First-principles data

Nb2CAs MAX phase (space group P63/mmc); DFT-PBEsol (remark: without LO-TO splitting); highest zone-center phonon 627 cm-1
Cd<sub>3</sub>Mg<sub>3</sub>O<sub>8</sub>Zn<sub>2</sub> (space group Amm2), neutral Zn<sub>Mg</sub> defect (site 2 of 3), supercell size: 32 atoms, reference: pure elements; DFT-HSE06 (remark: doubtful: it includes the strain energy of another functional's geometry); formation energy 2.7 eV
Ba<sub>2</sub>O<sub>6</sub>SbSr (space group R-3); DFT-HSE06; sizes of the largest moments within atomic spheres (O) 0.17 μB
Heusler Pd<sub>2</sub>ScSn (space group Fm-3m), (100) face, ScSn-terminated, with 2 Pd beneath; DFT-r2SCAN; work function 3.7 eV
TiNb2C3 (space group P-3m1); DFT-r2SCAN; theoretical band gap 0.0 eV
Bi<sub>2</sub>ClO<sub>4</sub>Tm (space group P4/mmm); DFT-r2SCAN; bulk over shear modulus 1.84; longitudinal sound speed 3.99 km/s; transverse sound speed 2.24 km/s; mean sound speed 2.49 km/s; Debye temperature 292 K; minimum lattice thermal conductivity 0.73 W/(m K)
Ba2ScInS5 (space group Cmc21), holes; HSE06 with spin–orbit coupling; Seebeck coefficient at 300 K (doping 1e+18 per cm³) 567 μV/K; Seebeck coefficient at 300 K (doping 1e+19 per cm³) 371 μV/K; Seebeck coefficient at 300 K (doping 1e+20 per cm³) 193 μV/K; Seebeck coefficient at 300 K (doping 1e+21 per cm³) 68 μV/K
B<sub>2</sub>GeNb<sub>4</sub>Sn (space group P-6m2), neutral O<sub>i</sub> defect, supercell size: 32 atoms, reference: pure elements; DFT-r2SCAN; formation energy -1.5 eV
Pd<sub>5</sub>SiY<sub>3</sub> (space group Imma); DFT-r2SCAN; unscreened plasma energy of free electrons 2.97 eV; least unscreened plasma energy over polarisations 2.42 eV; lowest plasmon 11.13 eV; plasmonic quality −ε1/ε2 at 633 nm 0.16; sunlight absorbed by an opaque piece 44 %; daylight through a 10 nm film 32 %
Hg<sub>6</sub>S<sub>2</sub>Se<sub>5</sub>Zn (space group R3m); DFT-r2SCAN; lowest optical phonon at the zone centre (negative if imaginary) 13.54 cm⁻¹
LaB<sub>6</sub> (lanthanum hexaboride) (space group Pm-3m); BLYP; isotropic shear modulus 125 GPa; isotropic Young's modulus 300 GPa; isotropic Poisson's ratio 0.197; elastic constant C11 444 GPa; elastic constant C12 25.4 GPa; elastic constant C13 25.4 GPa [expt.: Young's modulus 479 GPa (CaB6 type), Poisson's ratio 0.2, C11 474 GPa (single crystal, 200 K, ultrasonic), C12 18 GPa (single crystal, 200 K, ultrasonic)]
HfSiO4 (space group I41/amd), La on Hf's site next to Ti on Hf's site; DFT-HSE06 (remark: shallow levels aren't counted); highest stable charge 2 e; lowest stable charge -3 e
S<sub>3</sub>TiY (space group P2<sub>1</sub>/c); DFT-r2SCAN; states at the Fermi level per eV per atom of its element (Y 4d) 0.011; states at the Fermi level per eV per atom of its element (Ti 3d) 0.15; states at the Fermi level per eV per atom of its element (S 3p) 0.011
Ag<sub>2</sub>Br<sub>3</sub>Cs (space group Immm); DFT-HSE06; lowest optical phonon at the zone centre (negative if imaginary) 24.42 cm⁻¹
Na<sub>2</sub>Mg(SO<sub>3</sub>)<sub>2</sub>·2H<sub>2</sub>O (space group P-1), p-type transport; r²SCAN with spin–orbit coupling (remark: The holes are so heavy that they may hop rather than move in bands, which the calculation assumes); Seebeck coefficient at 900 K (doping 1e+18 per cm³) 867 μV/K; Seebeck coefficient at 900 K (doping 1e+19 per cm³) 668 μV/K; Seebeck coefficient at 900 K (doping 1e+20 per cm³) 470 μV/K; Seebeck coefficient at 900 K (doping 1e+21 per cm³) 273 μV/K
F<sub>5</sub>HPb<sub>2</sub> (space group Cmcm); r²SCAN with spin–orbit coupling; r2SCAN gap with the coupling 4.20 eV